Computed values

La2S2Te (Immm) by r²SCAN -> cell volume V (10 atoms) 362.1 Å³
Ba2SrSc2WO9 (P-3m1, no. 164) by HSE06 -> volume of the unit cell (Z = 1) 205.1 Å³
PtCo3Al (Imm2, no. 44) by PBEsol -> volume of the unit cell 119.7 Å³, number of formula units Z 2
CsW3Te3 (P6_3/m, no. 176) by r²SCAN+rVV10 -> cell volume (Z = 2) 410.8 Å³
Ti4Co3IrAs4 (P-43m, no. 215) by SevenNet-l3i5+D3(BJ) (machine-learned potential) -> volume of the conventional unit cell (12 atoms) 183.3 Å³
TaAsSe (Immm) by TM -> cell volume V (Z = 4) 222.0 Å³
GeSi3 (Fmm2, no. 42) by GFN1-xTB (tight binding) -> cell volume V 379.3 Å³, number of formula units Z 4
MgHg3S4 (P-43m, no. 215) by rSCAN -> volume of the conventional unit cell 201.2 Å³, number of formula units Z 1, volume per atom 25.15 Å³
CrRh2Co (I4/mmm, no. 139) by r²SCAN -> unit cell volume 105.9 Å³, number of atoms in the cell 8
ScGaAl2N4 (P-42m) by PBEsol -> unit cell volume (8 atoms) 92.87 Å³, volume per atom 11.61 Å³
Mo6B3C (Amm2, no. 38) by r²SCAN -> conventional cell volume (Z = 2) 224.5 Å³
RuGa (Pnma) by PBE -> unit-cell volume (Z = 4) 121.9 Å³, volume per atom 15.24 Å³
Zn3CdIr4Rh4Al4 (P-43m) by SevenNet-0 (machine-learned potential) -> unit cell volume (16 atoms) 227.0 Å³, volume per atom 14.19 Å³
Cu4Al (R-3m, no. 166) by EAM (force field) -> unit cell volume (hexagonal axes) 185.8 Å³, number of atoms in the cell 15, volume per atom 12.39 Å³
ZnRh2 (Fd-3m) by OFR2 -> volume of the unit cell (Z = 8) 358.7 Å³
Na3ICl2 (C2/c, no. 15) by SevenNet-0 (machine-learned potential) -> volume of the conventional unit cell (24 atoms) 647.3 Å³
ThS (Fm-3m) by BLYP -> unit cell volume (Z = 4) 197.4 Å³
Fe3Si (Fm-3m) by AM05 -> unit-cell volume (16 atoms) 168.3 Å³
AuBi2I (P-3m1, no. 164) by r²SCAN -> volume of the conventional unit cell (Z = 1) 135.1 Å³
Hf2CrSi6 (C222, no. 21) by r²SCAN -> unit cell volume (18 atoms) 262.8 Å³
CuAgBr2 (R3m, no. 160) by PET-OMat-S (machine-learned potential) -> unit cell volume (hexagonal axes) 321.4 Å³, number of formula units Z 3, volume per atom 26.78 Å³
NiCo5 (P2/m) by PBEsol -> volume of the unit cell (6 atoms) 62.41 Å³, volume per atom 10.40 Å³
TaVAu4Ni2 (C222, no. 21) by PBEsol -> volume of the conventional unit cell 238.5 Å³, number of atoms in the cell 16, volume per atom 14.90 Å³
Ca2Zn2O2SeTe (P3m1, no. 156) by PET-OMat-S (machine-learned potential) -> unit cell volume (8 atoms) 165.0 Å³
SrRh2H7 (Cmmm) by r²SCAN -> cell volume V (20 atoms) 176.4 Å³
W2Ir6SiGe3 (I4mm) by r²SCAN -> unit cell volume (24 atoms) 345.0 Å³
In4NP3 (P3m1) by HSE06 -> conventional cell volume 183.8 Å³, number of formula units Z 1
InGaZnO4 (R3m, no. 160) by PET-OMat-S (machine-learned potential) -> volume of the unit cell (hexagonal axes, Z = 3) 255.7 Å³
WMnPt6 (P4/mmm, no. 123) by r²SCAN -> unit-cell volume 121.4 Å³, number of formula units Z 1, volume per atom 15.18 Å³
YAlGa6N8 (C2/m, no. 12) by PBEsol -> cell volume V (Z = 2) 319.9 Å³
Sc2ZrOs2Cd (P-3m1, no. 164) by r²SCAN -> volume of the unit cell 108.7 Å³, number of formula units Z 1
SrCd2SbBi (Cm, no. 8) by PBEsol -> cell volume V 305.8 Å³, number of atoms in the cell 10